First-principles data

Within r²SCAN+rVV10, B2 SmRh(111) on a cubic Li2Se(111) substrate is found to have a smallest cross-interface atomic separation of 2.53 Å and an interface dipole Δ of 1.60 eV.

body-centered cubic W(110) on an orthorhombic Ag2BaSnS4(010) substrate was studied in r²SCAN+rVV10, where its smallest cross-interface atomic separation equals 2.41 Å and its interface dipole Δ equals -0.0268 eV.